Simulation summary

| Compound | Symmetry | Functional | Result |
|---|---|---|---|
| Hf2SnB | R-3m | DFT-r2SCAN | closest Hf–B contact distance 2.35 Å; closest Hf–Sn contact distance 3.12 Å |
| La₂Rh₃PdGa₄ | #115 | DFT-r2SCAN | closest Pd–Ga contact distance 2.51 Å; closest Rh–Ga contact distance 2.51 Å; closest La–Rh contact distance 3.28 Å |
| C16H14MnN3O4 | P-1 | r²SCAN+rVV10 | closest N–H contact distance 1.04 Å; closest H–C contact distance 1.08 Å; closest C–O contact distance 1.15 Å; closest N–C contact distance 1.29 Å; minimum C–C interatomic distance 1.37 Å; closest Mn–C contact distance 1.77 Å |
| NaHg2InBr4 | P1 | r²SCAN+rVV10 | closest In–Br contact distance 2.51 Å; closest Na–Br contact distance 2.87 Å; closest Na–Hg contact distance 3.12 Å |
| Sr₂PuHfO₆ | #12 | r²SCAN+U | closest Hf–O contact distance 2.08 Å; closest Pu–O contact distance 2.22 Å; closest Sr–O contact distance 2.52 Å |
| Y₄N₃F | #65 | DFT-r2SCAN | closest Y–N contact distance 2.36 Å; closest Y–F contact distance 2.52 Å |
| NaSeO₂Cl | #11 | DFT-r2SCAN | closest Se–O contact distance 1.63 Å; closest Na–O contact distance 2.44 Å; closest Na–Cl contact distance 2.70 Å |
| LaGe₃ | #194 | DFT-r2SCAN | minimum Ge–Ge interatomic distance 2.67 Å; closest La–Ge contact distance 3.23 Å |
| Ca₂LaFe₃O₈ | #26 | r²SCAN+U | closest Fe–O contact distance 1.85 Å; closest Ca–O contact distance 2.30 Å; closest La–O contact distance 2.43 Å |
| YbCrMnP₂ | #119 | DFT-r2SCAN | closest Cr–P contact distance 2.38 Å; closest Mn–P contact distance 2.38 Å; closest Yb–P contact distance 3.06 Å |
| Tl₂CuF₈ | #12 | r²SCAN+U | closest Cu–F contact distance 1.85 Å; closest Tl–F contact distance 2.13 Å |
| Sc2MoAl3 | R-3m | DFT-r2SCAN | closest Mo–Al contact distance 2.67 Å; closest Sc–Al contact distance 3.08 Å |
| Y₂ZnGa₃ | #44 | DFT-r2SCAN | closest Zn–Ga contact distance 2.47 Å; minimum Ga–Ga interatomic distance 2.50 Å; closest Y–Ga contact distance 3.10 Å |
| CaMnIn2Cl6 | R-3 | r²SCAN+U+rVV10 | closest Mn–Cl contact distance 2.52 Å; closest Ca–Cl contact distance 2.70 Å; closest In–Cl contact distance 3.18 Å |
| Hf2Ta3Ga4 | P21/c | DFT-r2SCAN | minimum Ga–Ga interatomic distance 2.50 Å; closest Ta–Ga contact distance 2.58 Å; closest Hf–Ga contact distance 2.73 Å |
| Ce₂RhSi₃ | #191 | DFT-r2SCAN | minimum Si–Si interatomic distance 2.36 Å; closest Rh–Si contact distance 2.38 Å; closest Ce–Si contact distance 3.16 Å; closest Ce–Rh contact distance 3.17 Å |
| Ca2CuF6 | P42/mnm | DFT-r2SCAN | closest Cu–F contact distance 1.93 Å; closest Ca–F contact distance 2.19 Å |
| Hf₂ZrCo₂Pd₂As₄ | #6 | DFT-r2SCAN | closest Co–As contact distance 2.30 Å; closest Pd–As contact distance 2.48 Å; closest Hf–As contact distance 2.64 Å; closest Zr–As contact distance 2.72 Å |
| Y₆ZnIn₂ | #189 | DFT-r2SCAN | closest Y–Zn contact distance 2.94 Å; closest Y–In contact distance 3.30 Å |
| Mg2PdGa3 | Pmm2 | DFT-r2SCAN | closest Pd–Ga contact distance 2.50 Å; minimum Ga–Ga interatomic distance 2.51 Å; closest Mg–Pd contact distance 2.84 Å; closest Mg–Ga contact distance 2.86 Å |
| Sc₄PtAg₃ | #123 | DFT-r2SCAN | closest Sc–Pt contact distance 2.85 Å; closest Sc–Ag contact distance 2.94 Å |
| MnRhO4 | P21/c | r²SCAN+U | closest Mn–O contact distance 1.88 Å; closest Rh–O contact distance 1.93 Å |
| AgAlO₂ | #33 | DFT-r2SCAN | closest Al–O contact distance 1.75 Å; closest Ag–O contact distance 2.34 Å |
| Fr2Pd3Te4 | Fmmm | r²SCAN+rVV10 | closest Pd–Te contact distance 2.63 Å; closest Fr–Te contact distance 4.01 Å |